Simulation summary

Crystal	Symmetry	Case	Functional	Incompressibility [GPa]
Mg1 Sr2 Te3	P-3m1, No. 164	-	GGA-PBEsol	40
Al1 Er2 Ni2	Immm, No. 71	-	r2SCAN meta-GGA	102
Al3 Zn2	P-3m1, No. 164	-	GGA-PBEsol	82
Mn2Ge	P-62m	-	r2SCAN meta-GGA	123
Cu3 Ga1 Sc2	R-3m, No. 166	-	GGA-PBEsol	116
Cu1 Ga1 Ir1 Mg3 Y3	P-6, No. 174	-	r2SCAN meta-GGA	70
Ag1 Hg4 Se5	R3m, No. 160	-	r2SCAN meta-GGA	51
Cu6 Ga5 Mn13 Te24	C222, No. 21	-	r2SCAN+rVV10	48
Ag6 In1 Sb1	P4/mmm, No. 123	-	r2SCAN meta-GGA	90
K2 Mg3 S4	P2/c, No. 13	-	r2SCAN+rVV10	28
η-Ti<sub>3</sub>Cu<sub>3</sub>O	-	-	r2SCAN meta-GGA	167
Y2HfN3	I4/mmm	-	r2SCAN meta-GGA	197
InGaS2	P3m1	on the lattice of InGaSe2	HSE06+D3	11
RbKAuP	P21/m	-	SevenNet-l3i5 (machine-learned potential)	17
Fe1 Mn3 Ni6 Pd2	Pmm2, No. 25	-	MACE-MPA-0 (machine-learned potential)	164
La3 N5 W1	I4/mcm, No. 140	-	r2SCAN meta-GGA	128
La1 Mo1 O3	R-3, No. 148	-	r2SCAN+U	136
Mg3NiAg2	P4/mmm	-	r2SCAN meta-GGA	77
Au1 Dy1 Ni4	F-43m, No. 216	-	r2SCAN meta-GGA	163
In2 Ni9 Y1	P4/mbm, No. 127	-	r2SCAN meta-GGA	157
HgTeO3	P-1	-	r2SCAN meta-GGA	32
LaCdTl	P63/mmc	-	r2SCAN meta-GGA	54
Ag1 Al1 Be3 Cu5	P4mm, No. 99	-	r2SCAN meta-GGA	145
Ba1 Nb2 O11 P2	R-3c, No. 167	-	r2SCAN meta-GGA	47
Ir2 Mg1 Sc1	P4/mmm, No. 123	-	r2SCAN meta-GGA	168
Ba1 Mn1 P2 Rh1	I-4m2, No. 119	-	MACE-MPA-0 (machine-learned potential)	63
MgMn2AlGe2	P4mm	-	r2SCAN meta-GGA	72
Cu1 Pd1 Ti4	P4/mmm, No. 123	-	r2SCAN meta-GGA	143
Ag1 Ca4 In1 N2	Amm2, No. 38	-	r2SCAN meta-GGA	49
Al1 Eu1 La1 O4	I4mm, No. 107	-	r2SCAN meta-GGA	165
Au2 Ca3 Si4	C2/m, No. 12	-	r2SCAN meta-GGA	74
C2 Hf1 Nb3 Sn2	P3m1, No. 156	-	r2SCAN meta-GGA	166